Calculated properties

Compound & Space group & Theory & Result & observed \\
\hline
Ti3Al2N2 & R-3m & r2SCAN+rVV10 & modulus of elasticity in shear 94 GPa; Young's modulus of elasticity 237 GPa & - \\
MoNiRhPt & I-4m2 & r2SCAN & modulus of elasticity in shear 127 GPa; Young's modulus of elasticity 331 GPa; Poisson's ratio 0.30; mass density 13.7 g/cm^3; bulk modulus −V(∂P/∂V) 282 GPa; A$_{U}$ 0.65 & - \\
La$_{2}$RhIrP$_{2}$O$_{2}$ & P$\bar{4}$m2 & r2SCAN & modulus of elasticity in shear 48.8 GPa; Young's modulus of elasticity 127 GPa; Poisson's ratio 0.30; mass density 7.95 g/cm^3; bulk modulus −V(∂P/∂V) 107 GPa; A$_{U}$ 0.27 & - \\
DyZn$_{12}$ & I4/mmm & r2SCAN & modulus of elasticity in shear 61.4 GPa; Young's modulus of elasticity 152 GPa; Poisson's ratio 0.24; mass density 8.04 g/cm^3; bulk modulus −V(∂P/∂V) 95.6 GPa; A$_{U}$ 0.18 & - \\
α-Bi2O3 & P21/c & r2SCAN & modulus of elasticity in shear 30 GPa; Young's modulus of elasticity 77 GPa & Bi2O3 (β (tetragonal)): Young's modulus 90 GPa (490 nm film on fused quartz, (021) oriented, nanoindentation) \\
ScCo$_{2}$Si$_{2}$ & I4/mmm & r2SCAN & modulus of elasticity in shear 106 GPa; Young's modulus of elasticity 263 GPa & - \\
spinel CdSc$_{2}$Se$_{4}$ & - & r2SCAN+rVV10 & modulus of elasticity in shear 20.9 GPa; Young's modulus of elasticity 56.7 GPa; Poisson's ratio 0.36; mass density 4.86 g/cm^3; bulk modulus −V(∂P/∂V) 66.8 GPa; A$_{U}$ 1.1 & - \\
Cu$_{3}$MnV$_{4}$O$_{14}$ & P1 & r2SCAN+U & modulus of elasticity in shear 28.9 GPa; Young's modulus of elasticity 75.6 GPa; Poisson's ratio 0.31; mass density 3.77 g/cm^3; bulk modulus −V(∂P/∂V) 53.0 GPa; A$_{U}$ 2.6 & - \\
BaNiAuSn$_{2}$ & P4/nmm & r2SCAN & modulus of elasticity in shear 28.6 GPa; Young's modulus of elasticity 75.8 GPa; Poisson's ratio 0.32; mass density 8.77 g/cm^3; bulk modulus −V(∂P/∂V) 71.4 GPa; A$_{U}$ 0.24 & - \\
Ta$_{2}$S & P4/nmm & r2SCAN+rVV10 & modulus of elasticity in shear 71 GPa; Young's modulus of elasticity 174 GPa & - \\
AgBi$_{2}$InS$_{5}$ & Cmc2$_{1}$ & r2SCAN & modulus of elasticity in shear 14.6 GPa; Young's modulus of elasticity 38.8 GPa; Poisson's ratio 0.33; mass density 6.03 g/cm^3; bulk modulus −V(∂P/∂V) 37.4 GPa; A$_{U}$ 0.77 & - \\
PdPt$_{4}$Sb$_{2}$ & P4/mmm & r2SCAN+rVV10 & modulus of elasticity in shear 49 GPa; Young's modulus of elasticity 135 GPa & - \\
ScNi$_{4}$Au & F$\bar{4}$3m & r2SCAN & modulus of elasticity in shear 85 GPa; Young's modulus of elasticity 221 GPa & - \\
CrRh$_{2}$Ir$_{5}$ & I4/mmm & r2SCAN & modulus of elasticity in shear 203 GPa; Young's modulus of elasticity 501 GPa; Poisson's ratio 0.24; mass density 18.2 g/cm^3; bulk modulus −V(∂P/∂V) 318 GPa; A$_{U}$ 0.26 & - \\
rock-salt MnN & Fm-3m & r2SCAN & modulus of elasticity in shear 129 GPa; Young's modulus of elasticity 320 GPa & - \\
BaCuSnSb & Cmcm & r2SCAN+rVV10 & modulus of elasticity in shear 27.8 GPa; Young's modulus of elasticity 71.3 GPa; Poisson's ratio 0.28; mass density 6.79 g/cm^3; bulk modulus −V(∂P/∂V) 54.2 GPa; A$_{U}$ 0.23 & - \\